DFT results

Sc4C3 [I-43d] / a photodiode's simulation (drift-diffusion, with HSE06's gap and carriers and r²SCAN+rVV10's spectrum) / photodiode 3 dB bandwidth: 48.44 GHz / bandwidth × quantum efficiency: 48.34 GHz / photodiode saturation current density: 30032.3 A/cm² / quantum efficiency at a wavelength of 850 nm: 100 %
BaCaAu4Bi2 [R-3m, rhombohedral] / r²SCAN+rVV10 / ρλ along the worst axis: 30.8 ×10⁻¹⁶ Ω m²